Calculated properties

| Compound | Symmetry | System | Theory | Remark | Result | experiment |
|---|---|---|---|---|---|---|
| TaNbRu2Sb2 | P-4m2, tetragonal | - | LDA | - | atomic volume 19 Å^3/atom | - |
| HfSnO4 | Cmmm, orthorhombic | uniaxial [010] strain of -1.5% | SCAN | - | theoretical band gap 3.0 eV | - |
| LaHTe | P6_3/mmc, hexagonal | - | GGA-PBE | - | ΔEf -1.3 eV/atom | - |
| Pd (111) surface | Fm-3m, cubic | - | GGA-PBE | - | E_surf 1.4 J m-2 | Pd (fcc, Fm-3m): mean surface energy = 2.1 J/m² |
| SrPt2Ge | R-3m, rhombohedral | - | r²SCAN | - | atomic volume 22 Å^3/atom | - |
| SnSi3Ge4 | P-43m, cubic | - | SevenNet-0 (machine-learned potential) | - | atomic volume 23 Å^3/atom | - |
| WSeTe | - | sheet, two layers, turned 180°, Se over a hollow | LDA | - | theoretical lowest direct bandgap 0.976 eV | - |
| MoRu2Pd2Be3 | P4/mmm, tetragonal | - | r²SCAN | - | net magnetic moment μ 0.0 Bohr magnetons per atom | - |
| LaSiSb | Cmcm, orthorhombic | - | r²SCAN+rVV10 | - | atomic volume 27 Å^3/atom | - |
| KMn3O6 | Cmcm | - | GGA-PBE | - | atomic volume 15 Å^3/atom | - |
| ZnGa7Te8 | R3m | (11-20) surface | r²SCAN | - | vacuum work function 4.9 eV | - |
| HfMoC | P3m1, trigonal | - | r²SCAN | - | D(E) averaged from about 0.2 eV below to about 0.2 eV above EF 0.486 states/eV per atom; average Fermi velocity 2.138 10⁵ m/s; Drude ħω_p (rms average over x, y and z) 1.811 eV; free-carrier plasma energy in the ab plane 1.899 eV; free-carrier plasma energy in the c direction 1.619 eV; mean ρ0 × λ over crystal directions 32.19 10⁻¹⁶ Ω m² | - |
| NaTaF6 | Fm-3m, cubic | - | r²SCAN | without LO-TO splitting | highest phonon wavenumber at q = 0 (without LO–TO splitting) 705 cm^-1 | - |
| La3CoO6 | Cmc21 | double counting: following, kelvin: 600 | PBEsol+DMFT at 600 K with no U on the anions, paramagnetic | - | charge gap of the paramagnetic DMFT solution 1.1 eV; largest long-lived local moment of the paramagnet along a single axis from dynamical mean-field theory 3.5 μ_B; max. local √⟨m_z²⟩ (DMFT) 3.56 μ_B | - |
| InGaAlN3 | P3m1, trigonal | - | GGA-PBEsol | - | atomic volume 12 Å^3/atom | - |
| Ni2Cr2S5 | C2/m, monoclinic | - | r²SCAN | - | ΔEf -0.7 eV/atom | - |
| Cu2ZnGeTe4 | I-4, tetragonal | - | HSEsol | - | theoretical band gap 0.7 eV | - |
| MgHgS2 | P-4m2, tetragonal | - | PBEsol on HSE06 bands + SOC | doubtful | spherically averaged electron mobility μn (300 K) 209.0 cm² V⁻¹ s⁻¹; electron mobility in the ab plane at room temperature 207.1 cm² V⁻¹ s⁻¹; electron mobility along the c axis at room temperature 212.8 cm² V⁻¹ s⁻¹; electron mobility (strain-plane average, 300 K) 207.1 cm² V⁻¹ s⁻¹; 300 K electron mobility, perpendicular to the plane of strain 212.8 cm² V⁻¹ s⁻¹ | - |
| RhTe6Cl3 | R-3c | - | r²SCAN+D4 | - | crystallographic density Dx 5.51 g/cm3 | - |
| TbNiSb2 | P4/nmm, tetragonal | - | r²SCAN | 4f levels left out | theoretical band gap 0.0 eV | - |
| hexagonal SrNiO3 | - | - | r²SCAN | - | theoretical Kane energy parameter of the lowest vertical band-to-band transition 0.00 eV; theoretical blueshift of the optical absorption onset from the electronic band gap 0.45 eV | - |
| Li2TiP2 | I-42d, tetragonal | - | r²SCAN+rVV10 | - | crystallographic density Dx 2.17 g/cm3; energy above the lowest-energy combination of other phases 256 meV per atom; cohesive energy per atom 3.77 eV/atom | - |
| NaSnAs | P63mc | - | PET-OMAD-S (machine-learned potential) | - | ΔEf -0.3 eV/atom | - |
| β-TeI | C2/m | - | r²SCAN+rVV10 | - | crystallographic density Dx 5.34 g/cm3; energy above the lowest-energy combination of other phases 42 meV per atom; cohesive energy per atom 2.03 eV/atom | density = 5.56 g/cm³ (β, single crystal, X-ray density, X-ray diffraction) |
| CaZrF6 | Ia-3, cubic | - | r²SCAN0 | - | atomic volume 14 Å^3/atom | - |
| LaCoGa | P4/nmm, tetragonal | - | r²SCAN | - | theoretical band gap 0.0 eV | - |
| Lu2Ir3Al | P6_3/mmc, hexagonal | spin-unpolarized | r²SCAN | - | crystallographic density Dx 15.42 g/cm3; cohesive energy per atom 6.64 eV/atom; DOS at the Fermi level 0.41 per eV per atom | - |
| B2NP | Cm, monoclinic | uniaxial [010] strain of -1.5% | LDA | - | atomic volume 9 Å^3/atom | - |
| aurostibite (AuSb2) | - | - | r²SCAN | - | theoretical band gap 0.0 eV | band gap = 0 eV (a metal, no gap) |
| PdPtSn2 | P-3m1, trigonal | - | r²SCAN | - | ΔEf -0.6 eV/atom | - |
| α-GeSe | - | - | r²SCAN+rVV10 | - | crystallographic density Dx 5.32 g/cm3; energy above the lowest-energy combination of other phases 29 meV per atom; cohesive energy per atom 3.59 eV/atom | density = 5.6 g/cm³, cohesive energy = 642 kJ/mol, or 3.33 eV per atom (heats of formation) |
| Tm2NiPd3In2 | Pn-3m, cubic | - | r²SCAN | - | fully quasi-harmonic mean linear thermal expansivity at room temperature computed with r2SCAN 17.5 10⁻⁶/K; degree of cancellation of the positive thermal expansivity contribution by negative-γ phonon modes at room temperature (r2SCAN meta-GGA) 0.0 % | - |